Calculated properties

- LiCm(CN2)2 (P21/m): r2SCAN shifted to the HSE06 gap index of refraction for b-polarized light (589 nm) 1.89, n(589 nm) at 33° from the a axis 2.14, refractive index (589 nm, 44° from c) 2.37
- monoclinic CdBiO₂Cl (P2₁/m): r2SCAN+rVV10 shifted to the HSE06 gap n(589 nm) at 23° from the a axis 2.11, index of refraction for b-polarized light (589 nm) 2.17, refractive index (589 nm, 11° from c) 2.19